DFT results

| formula | symmetry | functional | remark | result |
|---|---|---|---|---|
| Al<sub>4</sub>Pt<sub>2</sub>MoW | Pmmm | AM05 | - | unit cell volume 117.6 Å³; number of formula units Z 1 |
| ZnMgCd<sub>2</sub>Te<sub>4</sub> | Ama2 | DFT-PBE | - | unit cell volume 1090 Å³; number of formula units Z 4 |
| ordered Na<sub>0.5</sub>Li<sub>0.5</sub>TaSe<sub>3</sub> | R32 | SevenNet-l3i5+D3(BJ) (machine-learned potential) | - | unit cell volume (hexagonal axes) 688.8 Å³; number of atoms in the cell 30 |
| MgHf2ZnAl8 | I-4m2 | DFT-r2SCAN | - | unit cell volume 404.4 Å³; number of atoms in the cell 24; volume per atom 16.85 Å³ |
| GaNiFe | F-43m | DFT-r2SCAN | - | unit cell volume (12 atoms) 167.9 Å³ |
| ordered Zr<sub>0.5</sub>Ti<sub>0.5</sub>PtSi | P-4m2 | MS1 | - | unit cell volume 106.8 Å³; number of atoms in the cell 6; volume per atom 17.80 Å³ |
| SnNbP<sub>3</sub>O<sub>12</sub> | R3c | r2SCANh | - | unit cell volume (hexagonal axes, 102 atoms) 1455 Å³; volume per atom 14.26 Å³ |
| HfCrCN | R3m | DFT-PBEsol | not the ground state | unit cell volume (hexagonal axes, 12 atoms) 122.7 Å³; volume per atom 10.22 Å³ |
| EuTe2 | I4/mcm | r2SCAN+rVV10 | - | unit cell volume (Z = 4) 386.6 Å³ |
| Ba4Ta2O9 | P-62m | r2SCANh | - | unit cell volume (Z = 3) 777.6 Å³ |
| AgAuBr<sub>6</sub> | P312 | r2SCAN+SOC | - | unit cell volume 223.6 Å³; number of formula units Z 1 |
| BaBi2O5 | Cmcm | DFT-r2SCAN | - | unit cell volume (32 atoms) 565.8 Å³ |
| demicheleite-(Cl) (BiSCl) | - | PBE+D3(BJ) | - | unit cell volume (Z = 4) 303.2 Å³ |
| TiZnO<sub>3</sub> | Cmc2<sub>1</sub> | DFT-PBEsol | - | unit cell volume (20 atoms) 209.4 Å³; volume per atom 10.47 Å³ |
| LaGe<sub>5</sub> | Immm | DFT-r2SCAN | - | unit cell volume (12 atoms) 254.2 Å³; volume per atom 21.18 Å³ |
| PdAs<sub>2</sub>F<sub>12</sub> | P-1 | r2SCAN+rVV10 | - | unit cell volume 183.8 Å³; number of atoms in the cell 15; volume per atom 12.25 Å³ |
| Zn4CuAg3 | R-3m | DFT-r2SCAN | - | unit cell volume (hexagonal axes, Z = 3) 359.0 Å³ |
| rock-salt TaC | - | DFT-r2SCAN | - | unit cell volume 88.82 Å³; number of formula units Z 4; volume per atom 11.10 Å³ |
| Ga<sub>2</sub>Cr<sub>5</sub>Ti | P-4m2 | DFT-r2SCAN | - | unit cell volume (8 atoms) 99.43 Å³ |
| In<sub>3</sub>BP<sub>3</sub>Sb | Amm2 | r2SCAN+SOC | - | unit cell volume 379.8 Å³; number of formula units Z 2; volume per atom 23.74 Å³ |
| Hf<sub>4</sub>CN<sub>3</sub> | R-3m | DFT-r2SCAN | - | unit cell volume (hexagonal axes, 24 atoms) 283.9 Å³; volume per atom 11.83 Å³ |
| Mn<sub>2</sub>PI | P-6m2 | PET-OMat-S (machine-learned potential) | not the ground state | unit cell volume (4 atoms) 77.17 Å³ |
| ScN | P-6m2 | SevenNet-l3i5 (machine-learned potential) | - | unit cell volume (2 atoms) 23.53 Å³; volume per atom 11.76 Å³ |
| HfZrBr4Cl4 | P2 | MACE-MPA-0+D3(BJ) (machine-learned potential) | - | unit cell volume (10 atoms) 301.1 Å³ |